DFT results

We ran r²SCAN on Fe4Ni3Pt (space group Pmma) and found that its DOS at the Fermi level is 0.65 per eV per atom.

We ran r²SCAN on Ti2InC (space group R-3m) and found that its DOS at the Fermi level is 0.32 per eV per atom.